compound	symmetry	method	result
Al$_6$GaN$_3$As$_4$	R3m	GGA-PBEsol	unit cell volume (hexagonal axes) 718.9 Å³; number of atoms in the cell 42
FeMg$_2$H$_6$	Fm$\bar{3}$m	GGA-PBEsol	unit cell volume 254.9 Å³; number of atoms in the cell 36
Mo2Tc2C	R-3m	r²SCAN	unit cell volume (hexagonal axes) 199.8 Å³; number of atoms in the cell 15
Ni$_3$TiSiGe	P$\bar{6}$m2	GGA-PBEsol	unit cell volume 73.65 Å³; number of atoms in the cell 6
Sn$_2$Ni$_2$Sr	C2/m	r²SCAN	unit cell volume 215.0 Å³; number of atoms in the cell 10
Na2Mg(CO3)2	R-3	r²SCAN	unit cell volume (hexagonal axes, 33 atoms) 339.9 Å³
Al$_2$RaTe$_4$	Cccm	r²SCAN	unit cell volume (Z = 4) 1058 Å³
Au$_7$LuSr$_{20}$O$_{32}$	I$\bar{4}$2m	r2SCANh	unit cell volume (120 atoms) 1813 Å³